Computed values

Ta2VN3 [P3] by r2SCAN (remark: the magnetic order is undecided) => max. atomic moment 0.23 μB, magnetization 0.00 T, modulus of the electron spin polarization P(EF) 0.0 %, energy by which FM order is favored over the best competing order -1 meV per magnetic atom
BaNaSb [P-62m] by PBE => density 4.36 g cm⁻³, formation energy with respect to competing phases -88 meV per atom, cohesive energy per atom 2.76 eV atom⁻¹
PtGa [Pnma] by PBEsol with the coupling to phonons => electronic specific heat coefficient γ 2.19 mJ/(mol K²)
PdGeS3 [C2/m] by HSE06 => calculated band-gap energy 2.68 eV
thorium(II) oxide (ThO) [Fm-3m] by PBE => formation energy per atom -2.61 eV atom⁻¹
Tl2Pd [I4/mcm] by r2SCAN => magnetic moment per atom 0.00 Bohr magnetons per atom
Ti4N4SO [Cm], sheared by +3.38% between the [001] and [010] axes by PBEsol (remark: doubtful) => orientationally averaged effective hole mass (harmonic average) 3.266 m_0
InYBa2Se5 [Cmc2_1] by r2SCAN => magnetic moment per atom 0.00 Bohr magnetons per atom
CrV2O6 [P42/mnm] by PBE => shear modulus 101 GPa, tensile modulus 253 GPa
YRh3C [Pm-3m] by r2SCAN => V/N 14.3 A^3/atom
Mn2K7O6Br3 [Cm] by r2SCAN => density 2.41 g cm⁻³, cohesive energy per atom 3.78 eV atom⁻¹
Sn3Ni2Sr12 [I4/mmm] by r2SCAN => magnetic moment per atom 0.02 Bohr magnetons per atom